DFT results

With a fit to the RPA's screening (on r²SCAN's bands), we obtain for ordered Mg0.8Zn0.2Se (space group No. 160) a reciprocal screening length of 1.15 Å⁻¹.

With a fit to the RPA's screening (on r²SCAN's bands), we obtain for P (space group No. 12) a reciprocal screening length of 1.21 Å⁻¹.

Calculations on TaZrLaSrO4N2 (space group No. 4) with a fit to the RPA's screening (on r²SCAN's bands) yield a reciprocal screening length of 1.41 Å⁻¹.

Calculations on ordered Mg0.25Hg0.25Zn0.5S (space group No. 82) with a fit to the RPA's screening (on r²SCAN's bands) yield a reciprocal screening length of 1.24 Å⁻¹.

Calculations on VSb3O7 (space group No. 2) with a fit to the RPA's screening (on r²SCAN's bands) yield a reciprocal screening length of 1.28 Å⁻¹.

Calculations on Mg2Ge2As3P (space group C2) with a fit to the RPA's screening (on r²SCAN's bands) yield a reciprocal screening length of 1.16 Å⁻¹.

With a fit to the RPA's screening (on r²SCAN's bands), we obtain for WTeO6 (space group No. 148) a reciprocal screening length of 1.39 Å⁻¹.

Calculations on Cu2SrGeSe4 (space group No. 40) with a fit to the RPA's screening (on r²SCAN's bands) yield a reciprocal screening length of 1.22 Å⁻¹.

Calculations on MgHgO2 (space group R-3m) with a fit to the RPA's screening (on r²SCAN's bands) yield a reciprocal screening length of 1.34 Å⁻¹.